Computed values

Compound, Space group, Case, Functional, Electronic heat capacity coefficient γ [mJ/(mol K²)]
VB3, R-3m, -, PBEsol+DMFT, 3.972
VPd3, Pm-3m, -1% biaxial strain in the (001) plane, PBEsol+DMFT, 72.40